First-principles data

When In2Al4As3P3 (P3m1, no. 156) (+1.5% (0001) biaxial strain) is calculated with PET-OMAD-S (machine-learned potential), the strain energy per atom is 4.603 meV atom⁻¹ and the ⟨σ∥⟩ (tension positive) is 2.071 GPa.
We ran DFT-PBEsol on V5Se4 (I4/m) (+2.25% biaxial strain in the (001) plane) and found that its strain energy per atom is 11.82 meV atom⁻¹ and its ⟨σ∥⟩ (tension positive) is 5.497 GPa.
When monoclinic ZrMo2O8 (C2/c, no. 15) (-2.4% axial strain in the [010] direction) is calculated with DFT-PBEsol, the strain energy per atom is 1.262 meV atom⁻¹ and the σ (uniaxial, tension positive) is -1.353 GPa.
When SnAs4Se7 (P-3m1) (+2.4% uniaxial strain along [11-20], other dimensions held) is calculated with r²SCAN+rVV10, the strain energy per atom is 4.275 meV atom⁻¹ and the σ (uniaxial, tension positive) is 2.428 GPa.
When 21R-SiC (+3.6% axial strain in the [1-100] direction) is calculated with DFT (r2SCAN), the strain energy per atom is 19.89 meV atom⁻¹ and the σ (uniaxial, tension positive) is 16.92 GPa.
When Na2LaO6I (R-3) (-2% biaxial strain in the (11-20) plane) is calculated with MACE-MPA-0 (machine-learned potential), the strain energy per atom is 5.564 meV atom⁻¹ and the ⟨σ∥⟩ (tension positive) is -3.223 GPa.
When LiSr2AgO4 (P4/mmm, no. 123) (uniaxial [001] strain of +3%, laterally clamped) is calculated with MACE-MPA-0+D3(BJ) (machine-learned potential), the strain energy per atom is 6.170 meV atom⁻¹ and the σ (uniaxial, tension positive) is 4.652 GPa.
We ran DFT (r2SCAN) on orthorhombic inverse perovskite Sr3SiO (sheared by +2.25% between the [100] and [010] axes) and found that its strain energy per atom is 1.571 meV atom⁻¹ and its τ is 0.859 GPa.
When Sr4Br3Cl5 (Pm) (+1.8% shear strain between [100] and [010]) is calculated with DFT (r2SCAN), the strain energy per atom is 0.315 meV atom⁻¹ and the τ is 0.174 GPa.
When CdZnSnSe4 (I-4, no. 82) (-1% (001) biaxial strain) is calculated with PBEsol+D3(BJ), the strain energy per atom is 0.809 meV atom⁻¹ and the ⟨σ∥⟩ (tension positive) is -0.511 GPa.
When Bi2O2Se (I4/mmm, no. 139) (sheared by +1.2% between the [100] and [001] axes) is calculated with PET-OMat-S (machine-learned potential), the strain energy per atom is 0.080 meV atom⁻¹ and the τ is 0.101 GPa.
We ran DFT-PBEsol on AgInGa5 (P4/mmm) (+2.4% biaxial strain in the (110) plane) (remark: doubtful) and found that its strain energy per atom is -0.174 meV atom⁻¹.
We ran DFT (LDA) on AlSiP (R3m, no. 160) (+1.5% (11-20) biaxial strain) and found that its strain energy per atom is 5.250 meV atom⁻¹ and its ⟨σ∥⟩ (tension positive) is 2.728 GPa.
We ran optB88-vdW on HgP2 (Pna21) (+1.5% uniaxial strain along [001]) and found that its strain energy per atom is 0.939 meV atom⁻¹ and its σ (uniaxial, tension positive) is 0.865 GPa.
When In5GaAs3PSb2 (P1, no. 1) (-2.4% (010) biaxial strain) is calculated with DFT-PBEsol, the strain energy per atom is 7.927 meV atom⁻¹ and the ⟨σ∥⟩ (tension positive) is -1.904 GPa.
We ran PET-MAD-S 1.6 (machine-learned potential) on Ir2AgCu3Al2 (R3m, no. 160) (-2% (0001) biaxial strain) and found that its strain energy per atom is 12.53 meV atom⁻¹ and its ⟨σ∥⟩ (tension positive) is -7.725 GPa.
We ran DFT-PBEsol on B2Al4AsSb5 (P3m1, no. 156) (sheared by +6.75% between the [0001] and [1-100] axes) and found that its strain energy per atom is 10.29 meV atom⁻¹ and its τ is 1.961 GPa.
We ran DFT (r2SCAN) on AlB3N4 (P-4m2, no. 115) (+3% axial strain in the [110] direction) and found that its strain energy per atom is 9.437 meV atom⁻¹ and its σ (uniaxial, tension positive) is 15.21 GPa.
We ran DFT-PBEsol on Cu4AgAl5 (P4/mmm, no. 123) (+2.4% axial strain in the [110] direction) (remark: doubtful: the cells may differ in a second way, such as a distortion that only some of them made, so their differences needn't come from the stated change) and found that its strain energy per atom is 0.967 meV atom⁻¹ and its σ (uniaxial, tension positive) is 1.392 GPa.
When Rb2LiAsF6 (Fm-3m, no. 225) (-1.2% axial strain in the [001] direction) is calculated with PET-OMat-S+D3(BJ) (machine-learned potential), the strain energy per atom is 0.202 meV atom⁻¹ and the σ (uniaxial, tension positive) is -0.363 GPa.
When CdSe (Fm-3m, no. 225) (ε_biax = +2% in the (001) plane, all other strains zero) is calculated with hybrid DFT (HSE06), the strain energy per atom is 8.533 meV atom⁻¹ and the ⟨σ∥⟩ (tension positive) is 2.794 GPa.
When TiSnPtS6 (P3m1, no. 156) (+0.8% (0001) biaxial strain) is calculated with r²SCAN+rVV10, the strain energy per atom is 1.468 meV atom⁻¹ and the ⟨σ∥⟩ (tension positive) is 1.479 GPa.
We ran optB88-vdW on Ba2ZrTiO6 (Fm-3m, no. 225) (+0.75% axial strain in the [111] direction) and found that its strain energy per atom is 0.632 meV atom⁻¹ and its σ (uniaxial, tension positive) is 1.921 GPa.
When CuAu-type NbIr (+1% axial strain in the [001] direction) is calculated with DFT (LDA) (remark: doubtful), the strain energy per atom is 1.718 meV atom⁻¹.
When Tl6WO12 (R-3, no. 148) (sheared by +6.75% between the [11-20] and [0001] axes) is calculated with PET-OMat-S (machine-learned potential), the strain energy per atom is 8.218 meV atom⁻¹ and the τ is 2.745 GPa.
We ran r²SCAN+D3(BJ)-ATM+SOC on PtSSe (C2/m) (+2.4% biaxial strain in the (100) plane) and found that its strain energy per atom is 14.81 meV atom⁻¹ and its ⟨σ∥⟩ (tension positive) is 4.500 GPa.
When ZnPbSn2P3Sb (P1) (+0.5% biaxial strain in the (100) plane) is calculated with DFT (r2SCAN), the strain energy per atom is 0.192 meV atom⁻¹ and the ⟨σ∥⟩ (tension positive) is 0.222 GPa.
We ran DFT-PBEsol on Y3Sc3Al2N8 (R3m, no. 160) (+1.5% axial strain in the [1-100] direction) and found that its strain energy per atom is 2.235 meV atom⁻¹ and its σ (uniaxial, tension positive) is 4.039 GPa.
We ran DFT-PBEsol on PtS (P42/m) (+0.75% shear strain between [100] and [001]) and found that its strain energy per atom is 0.129 meV atom⁻¹ and its τ is 0.330 GPa.
We ran SevenNet-l3i5+D3(BJ) (machine-learned potential) on Cd2Zn4SeS5 (P1, no. 1) (+2% axial strain in the [001] direction) and found that its strain energy per atom is 1.672 meV atom⁻¹ and its σ (uniaxial, tension positive) is 1.250 GPa.
We ran DFT (r2SCAN) on ScBiS3 (R3c, no. 161) (ε_biax = +2% in the (0001) plane, all other strains zero) and found that its strain energy per atom is 8.105 meV atom⁻¹ and its ⟨σ∥⟩ (tension positive) is 2.638 GPa.
We ran r²SCAN+rVV10 on SrIn2O4 (Pnma, no. 62) (+2.4% axial strain in the [001] direction) and found that its strain energy per atom is 4.373 meV atom⁻¹ and its σ (uniaxial, tension positive) is 4.492 GPa.